{"compound": "Ga3Zn4Sr2Ge", "space_group": "P-4m2, No. 115", "method": "r2SCAN", "absorptive part of the interband relative permittivity at 3 eV": 15, "absorptive part of the interband relative permittivity at 5 eV": 5.5}
{"compound": "PuLaNa2O6", "space_group": "P2_1/c, No. 14", "method": "r2SCAN+U", "E_f [eV per atom]": -2.6}
{"compound": "PtPd2Mg8", "space_group": "Immm, No. 71", "method": "r2SCAN", "C_abs/V of a small sphere in water (400–700 nm) [μm²/μm³]": 25, "C_abs/V of a small sphere in water (700–1350 nm) [μm²/μm³]": 2.4}
{"compound": "Ba/SiGe(100) interface", "method": "r2SCAN with HSE06 band edges", "electron barrier height [eV]": 0.51, "hole barrier height [eV]": 0.53}